Calculated properties

HSE06 hybrid DFT gives AgMnV2O7 [C2, #5] a largest unsigned sphere-projected magnetic moment among manganese sites of 3.34 μ_B.

r2SCAN+rVV10 predicts that SnBiAs2 [R-3m, #166] has a minimum Sn–As interatomic distance of 2.87 angstrom and a minimum Bi–As interatomic distance of 2.98 angstrom.

r2SCAN meta-GGA predicts that Nb3O8 [Pmma, #51] has a ρ of 4.55 g/cm3.

r2SCAN+rVV10 with HSE06 band edges gives BaBr2(101) (Pnma) on Si(110) (Fd-3m), lattice match 2 a hole barrier from the film into the substrate of -2.54 eV and an electron barrier from the substrate into the film of 1.54 eV.